First-principles data

tetragonal TiSn₂O₄ (#135); r2SCAN meta-GGA; unit-cell volume (28 atoms): 431.2 Å³
tetragonal Ta₄Mn (#87); GGA-PBEsol; unit-cell volume: 162.6 Å³; number of atoms in the cell: 10; volume per atom: 16.26 Å³
tetragonal zircon BiVO₄ (#141); optB88-vdW; unit-cell volume: 358.9 Å³; number of atoms in the cell: 24; volume per atom: 14.95 Å³
monoclinic RbAuAl₂Te₄ (#15); r2SCAN meta-GGA; unit-cell volume: 4934 Å³; number of atoms in the cell: 128
rhombohedral Y₃BiC₆N₁₂ (#146); HSE06 hybrid DFT; unit-cell volume (hexagonal axes): 1095 Å³; number of formula units Z: 3
WPd4 (R-3m); EAM (force field); unit-cell volume (hexagonal axes, Z = 3): 232.6 Å³
tetragonal Cr₂Cu₅Ni (#139); r2SCAN+rVV10; unit-cell volume: 193.2 Å³; number of atoms in the cell: 16; volume per atom: 12.07 Å³
orthorhombic Pb₃S₄ (#55); r2SCAN-L; unit-cell volume: 378.0 Å³; number of formula units Z: 2; volume per atom: 27.00 Å³
cubic Ga₄Sb₃P (#215); MACE-MPA-0 (machine-learned potential); unit-cell volume: 218.2 Å³; number of formula units Z: 1
CsRb2RhO4 (I-4m2); CHGNet 0.3.0 (machine-learned potential); unit-cell volume: 366.1 Å³; number of atoms in the cell: 16
triclinic TbZrVO₆ (#2); r2SCAN meta-GGA; unit-cell volume: 933.8 Å³; number of formula units Z: 8
cubic Cs₂CoF₆ (#225); r2SCAN+U; unit-cell volume (36 atoms): 706.3 Å³